r²SCAN+rVV10 gives KNbB₂O₆ (space group P1) a density of 3.04 g/cm³ and a cohesive energy of 6.44 eV/atom.
r²SCAN+rVV10 gives Sr2HfGeO6 (space group P63/mmc) a density of 6.79 g/cm³, an energy above competing phases of 33 meV/atom and a cohesive energy of 6.30 eV/atom.
r²SCAN predicts that MgAgAs-type LuPtSb has a density of 11.93 g/cm³, an energy above competing phases of -217 meV/atom and a cohesive energy of 5.50 eV/atom.
r²SCAN+rVV10 gives VN₂Br₂ (space group Immm) a density of 3.68 g/cm³, an energy above competing phases of 3 meV/atom and a cohesive energy of 4.32 eV/atom.
r²SCAN predicts that TaV3Re4 (space group Im-3m) has a density of 15.49 g/cm³, an energy above competing phases of 51 meV/atom, a cohesive energy of 6.92 eV/atom and a states at Fermi level of 0.34 per eV per atom.
r²SCAN+U gives monoclinic LiMnO2 (space group C2/m) a density of 4.22 g/cm³. Experimentally, LiMnO2 (orthorhombic, Pmmn) has a density of 4.2 g/cm³.
r²SCAN predicts that TlSbF₆ (space group R3̄) has a density of 5.66 g/cm³, an energy above competing phases of -169 meV/atom and a cohesive energy of 3.71 eV/atom.
r²SCAN+rVV10 predicts that ClO₂F (space group Cc) has a density of 2.34 g/cm³, an energy above competing phases of 0 meV/atom and a cohesive energy of 2.29 eV/atom.
r²SCAN+U predicts that CaMn₄O₈ (space group P1̄) has a density of 3.82 g/cm³ and an energy above competing phases of 58 meV/atom.
r²SCAN predicts that Th2Zn17 (space group R-3m) has a density of 8.63 g/cm³, an energy above competing phases of -21 meV/atom, a cohesive energy of 2.20 eV/atom and a states at Fermi level of 0.21 per eV per atom.
r²SCAN+rVV10 predicts that Mg2ZnI6 (space group P-31m) has a density of 4.81 g/cm³, an energy above competing phases of 39 meV/atom and a cohesive energy of 2.54 eV/atom.
r²SCAN gives ZrCo₃B₂ (space group P6/mmm) (no spin) a density of 7.90 g/cm³, a cohesive energy of 5.85 eV/atom and a states at Fermi level of 0.49 per eV per atom.